DFT results

ScRh3 [Pm-3m] by r2SCAN+rVV10 => cohesive energy 6.06 eV per atom